formula  symmetry  method  result
C12H13BrO2  C2  r2SCAN+rVV10  E above hull 172 meV per atom; cohesive energy 4.83 eV atom⁻¹; calculated density 1.68 g/cc
Sr8As5I  I-4  r2SCAN+rVV10  E above hull 0.0 meV per atom; cohesive energy 3.77 eV atom⁻¹; calculated density 4.63 g/cc; energy of formation including the spin-orbit interaction -1.465 eV atom⁻¹
C10H8N6Se2Zn  C2/c  r2SCAN+rVV10  E above hull 334 meV per atom; cohesive energy 4.77 eV atom⁻¹; calculated density 2.06 g/cc
C6H6Br2  P3221  r2SCAN+rVV10  E above hull 150 meV per atom; cohesive energy 4.53 eV atom⁻¹; calculated density 2.23 g/cc